First-principles data

| compound | space group | method | result |
|---|---|---|---|
| V<sub>5</sub>Co | Cmmm | r²SCAN | net magnetic moment 0.2 μB per formula unit |
| BeRe<sub>2</sub>O<sub>8</sub> | P-3m1 | r2SCAN+rVV10 | magnetic moment per formula unit 0.00 μB |